r²SCAN run on Cu2Na7F11 (space group P-1) finished: enthalpy of formation = -2.56 eV per atom
r²SCAN+rVV10 run on In4CsI5 (space group R-3m) finished: enthalpy of formation = -0.71 eV per atom
r²SCAN run on lithium zinc silicate (space group I-4) finished: enthalpy of formation = -2.48 eV per atom
GGA-PBE run on Ti2CN (space group R3m) finished: enthalpy of formation = -0.91 eV per atom
r²SCAN run on Eu3CaCl4F4 (space group P4mm) finished: enthalpy of formation = -3.50 eV per atom
GGA-PBEsol run on ZnMgO2 (space group Cm) finished: enthalpy of formation = -2.10 eV per atom
r²SCAN run on TaZr2TiN4 (space group P4/mmm) finished: enthalpy of formation = -1.67 eV per atom
r²SCAN run on MgLi2Cl4 (space group Pc) finished: enthalpy of formation = -2.06 eV per atom
PBEsol+D3(BJ) run on KO3Br (space group R3m) finished: enthalpy of formation = -0.76 eV per atom; vs observed: formation enthalpy -360.2 kJ/mol, or -0.7466 eV/atom (298 K)
GGA-PBE run on Ta3Nb3CN5 (space group P4mm) (remark: doubtful: it includes the strain energy of another functional's geometry) finished: enthalpy of formation = -1.06 eV per atom
GGA-PBE run on CaCr3O4 (space group Pm-3n) finished: enthalpy of formation = -1.88 eV per atom
GGA-PBE run on GaNi2Zr2Sb (space group P-4m2) finished: enthalpy of formation = -0.70 eV per atom
r²SCAN run on ZnMg2O3 (space group P-3m1) finished: enthalpy of formation = -2.55 eV per atom
r²SCAN run on BaCuBiSb (space group I4/mmm) finished: enthalpy of formation = -0.61 eV per atom
r²SCAN+rVV10 run on yttrium sesquichloride (space group C2/m) finished: enthalpy of formation = -2.24 eV per atom
GGA-PBE run on IrLa2Li (space group Fm-3m) finished: enthalpy of formation = -0.36 eV per atom